Calculated properties

MoN2 [P-6m2] was studied in DFT-r2SCAN, where its vibrational Helmholtz free energy at 50 K equals 101 meV atom⁻¹, its vibrational Helmholtz free energy at 100 K equals 101 meV atom⁻¹, its vibrational Helmholtz free energy at 200 K equals 97 meV atom⁻¹, its vibrational Helmholtz free energy at 298 K equals 89 meV atom⁻¹, its vibrational Helmholtz free energy at 600 K equals 36 meV atom⁻¹ and its vibrational Helmholtz free energy at 1000 K equals -86 meV atom⁻¹. Within DFT-r2SCAN, NdTaO4 [P2/c] is found to have a vibrational Helmholtz free energy at 50 K of 66 meV atom⁻¹, a vibrational Helmholtz free energy at 100 K of 64 meV atom⁻¹, a vibrational Helmholtz free energy at 200 K of 54 meV atom⁻¹, a vibrational Helmholtz free energy at 298 K of 37 meV atom⁻¹, a vibrational Helmholtz free energy at 600 K of -52 meV atom⁻¹ and a vibrational Helmholtz free energy at 1000 K of -225 meV atom⁻¹. In2SnO5 [Pnma] was studied in DFT-r2SCAN, where its vibrational Helmholtz free energy at 50 K equals 62 meV atom⁻¹, its vibrational Helmholtz free energy at 100 K equals 60 meV atom⁻¹, its vibrational Helmholtz free energy at 200 K equals 49 meV atom⁻¹, its vibrational Helmholtz free energy at 298 K equals 30 meV atom⁻¹, its vibrational Helmholtz free energy at 600 K equals -63 meV atom⁻¹ and its vibrational Helmholtz free energy at 1000 K equals -244 meV atom⁻¹. Within r2SCAN+rVV10, In2S3 [Cmc2_1] is found to have a vibrational Helmholtz free energy at 50 K of 35 meV atom⁻¹, a vibrational Helmholtz free energy at 100 K of 31 meV atom⁻¹, a vibrational Helmholtz free energy at 200 K of 12 meV atom⁻¹, a vibrational Helmholtz free energy at 298 K of -16 meV atom⁻¹, a vibrational Helmholtz free energy at 600 K of -147 meV atom⁻¹ and a vibrational Helmholtz free energy at 1000 K of -379 meV atom⁻¹. Within DFT-r2SCAN, AlNaSi3O8 [P-1] is found to have a vibrational Helmholtz free energy at 50 K of 95 meV atom⁻¹, a vibrational Helmholtz free energy at 100 K of 94 meV atom⁻¹, a vibrational Helmholtz free energy at 200 K of 86 meV atom⁻¹, a vibrational Helmholtz free energy at 298 K of 73 meV atom⁻¹, a vibrational Helmholtz free energy at 600 K of 1 meV atom⁻¹ and a vibrational Helmholtz free energy at 1000 K of -144 meV atom⁻¹. Within DFT-r2SCAN, cryolite-type GaNa3F6 is found to have a vibrational Helmholtz free energy at 50 K of 48 meV atom⁻¹, a vibrational Helmholtz free energy at 100 K of 45 meV atom⁻¹, a vibrational Helmholtz free energy at 200 K of 33 meV atom⁻¹, a vibrational Helmholtz free energy at 298 K of 11 meV atom⁻¹, a vibrational Helmholtz free energy at 600 K of -96 meV atom⁻¹ and a vibrational Helmholtz free energy at 1000 K of -295 meV atom⁻¹. MnH4P2O4 [R-3] was studied in DFT-r2SCAN, where its vibrational Helmholtz free energy at 50 K equals 143 meV atom⁻¹, its vibrational Helmholtz free energy at 100 K equals 140 meV atom⁻¹, its vibrational Helmholtz free energy at 200 K equals 130 meV atom⁻¹, its vibrational Helmholtz free energy at 298 K equals 115 meV atom⁻¹, its vibrational Helmholtz free energy at 600 K equals 41 meV atom⁻¹ and its vibrational Helmholtz free energy at 1000 K equals -100 meV atom⁻¹. Within DFT-r2SCAN, beta-CdP2 [P43212] is found to have a vibrational Helmholtz free energy at 50 K of 43 meV atom⁻¹, a vibrational Helmholtz free energy at 100 K of 39 meV atom⁻¹, a vibrational Helmholtz free energy at 200 K of 23 meV atom⁻¹, a vibrational Helmholtz free energy at 298 K of -3 meV atom⁻¹, a vibrational Helmholtz free energy at 600 K of -124 meV atom⁻¹ and a vibrational Helmholtz free energy at 1000 K of -341 meV atom⁻¹. Within r2SCAN+U, Zn2CoWO6 [R3] is found to have a vibrational Helmholtz free energy at 50 K of 63 meV atom⁻¹, a vibrational Helmholtz free energy at 100 K of 61 meV atom⁻¹, a vibrational Helmholtz free energy at 200 K of 50 meV atom⁻¹, a vibrational Helmholtz free energy at 298 K of 32 meV atom⁻¹, a vibrational Helmholtz free energy at 600 K of -61 meV atom⁻¹ and a vibrational Helmholtz free energy at 1000 K of -240 meV atom⁻¹. BaTi2O5 [Pnma] was studied in DFT-r2SCAN, where its vibrational Helmholtz free energy at 50 K equals 66 meV atom⁻¹, its vibrational Helmholtz free energy at 100 K equals 65 meV atom⁻¹, its vibrational Helmholtz free energy at 200 K equals 55 meV atom⁻¹, its vibrational Helmholtz free energy at 298 K equals 38 meV atom⁻¹, its vibrational Helmholtz free energy at 600 K equals -50 meV atom⁻¹ and its vibrational Helmholtz free energy at 1000 K equals -223 meV atom⁻¹. Within DFT-r2SCAN, Zn2Dy [Imma] is found to have a vibrational Helmholtz free energy at 50 K of 22 meV atom⁻¹, a vibrational Helmholtz free energy at 100 K of 16 meV atom⁻¹, a vibrational Helmholtz free energy at 200 K of -9 meV atom⁻¹, a vibrational Helmholtz free energy at 298 K of -46 meV atom⁻¹, a vibrational Helmholtz free energy at 600 K of -203 meV atom⁻¹ and a vibrational Helmholtz free energy at 1000 K of -470 meV atom⁻¹. Within DFT-r2SCAN, ScMgYS4 [Imma] is found to have a vibrational Helmholtz free energy at 50 K of 40 meV atom⁻¹, a vibrational Helmholtz free energy at 100 K of 38 meV atom⁻¹, a vibrational Helmholtz free energy at 200 K of 24 meV atom⁻¹, a vibrational Helmholtz free energy at 298 K of 1 meV atom⁻¹, a vibrational Helmholtz free energy at 600 K of -113 meV atom⁻¹ and a vibrational Helmholtz free energy at 1000 K of -323 meV atom⁻¹.